When BaNOY (P4/mmm) is calculated with RPA@r2SCAN, the formation energy is -2.0 eV per atom.
We ran r2SCAN meta-GGA on Ag₃Mg₆Pt (P2₁/m) and found that its formation energy is -0.3 eV per atom.
When Bi₂TeZr₃ (Cmcm) is calculated with r2SCAN+rVV10, the formation energy is -0.7 eV per atom.
We ran r2SCAN meta-GGA on Dy₂GaSi (P2₁/m) and found that its formation energy is -0.9 eV per atom.
When AlIrO₆Tl (P3̄1c) is calculated with r2SCAN meta-GGA, the formation energy is -1.4 eV per atom.
We ran GGA-PBEsol on AsBaBiO₆Sr (R3) and found that its formation energy is -2.0 eV per atom.
When AlO₆Pb₂Ta (Fm3̄m) is calculated with r2SCAN meta-GGA, the formation energy is -2.4 eV per atom.
We ran TM on Ag₆Ir₂Ru (Immm) (remark: doubtful: it includes the strain energy of another functional's geometry) and found that its formation energy is 0.5 eV per atom.